Calculations on the strontium magnesium antimonide SrMg2Sb2 (space group P-3m1) with r²SCAN+rVV10 yield a volume of the conventional unit cell (Z = 1) of 150.2 Å³.
With r²SCAN+rVV10, we obtain for Cd2InLiMgS6Zn (space group P2/m) a volume of the unit cell of 549.6 Å³ and a number of formula units Z of 2.
With PBEsol, we obtain for the cobalt nickel cadmium nitride Co3Ni3Cd2N2 (space group P-4m2) a unit cell volume of 109.2 Å³ and a number of formula units Z of 1.
With r²SCAN+U, we obtain for the manganese iron oxide Mn3FeO4 (space group I222) a unit cell volume (16 atoms) of 207.4 Å³.
With r2SCAN, we obtain for the neodymium rhodium antimonide NdRhSb (space group P-62m) a unit cell volume of 201.0 Å³ and a number of atoms in the cell of 9.
With PBEsol, we obtain for the zinc tantalum niobium oxide ZnTaNbO6 (space group P4_2nm) a unit cell volume (18 atoms) of 205.8 Å³ and a volume per atom of 11.44 Å³.
With r²SCAN+rVV10, we obtain for TaSnSe4 (space group P-3m1) a unit cell volume (6 atoms) of 145.7 Å³ and a volume per atom of 24.29 Å³.
Calculations on N2PSnTi4 (space group P-6m2) with PBEsol yield a cell volume of 103.5 Å³ and a number of formula units Z of 1.
With PBEsol, we obtain for the Li-La-Bi compound Li3LaBi2 (space group P-3m1) a cell volume of 142.8 Å³, a number of atoms in the cell of 6 and a volume per atom of 23.80 Å³.
Calculations on the hafnium platinum oxide HfPt2O6 (space group P-31m) with r2SCAN yield a unit-cell volume (9 atoms) of 102.2 Å³.
Calculations on the calcium copper antimonide CaCuSb2 (space group P4/nmm) with PET-OMat-S (machine-learned potential) yield a unit cell volume of 191.9 Å³, a number of atoms in the cell of 8 and a volume per atom of 23.98 Å³.
With PBE, we obtain for perovskite H3KMg a unit cell volume (5 atoms) of 65.17 Å³.
With PET-MAD-S 1.6 (machine-learned potential), we obtain for CGeRe2Y (space group Cmcm) a cell volume V of 318.2 Å³, a number of formula units Z of 4 and a volume per atom of 15.91 Å³.
Calculations on Ge2PdPt3Si2 (space group Pm) with r2SCAN yield a cell volume V of 125.8 Å³ and a number of atoms in the cell of 8.
Calculations on the Co-Ni-Cu compound Co3Ni2Cu (space group P4mm) with PET-OMat-S (machine-learned potential) yield a cell volume of 65.93 Å³ and a number of formula units Z of 1.
Calculations on the Co-Cu-Sn compound CoCuSn2 (space group P-3m1) with PET-OMat-S (machine-learned potential) yield a volume of the unit cell (4 atoms) of 72.41 Å³.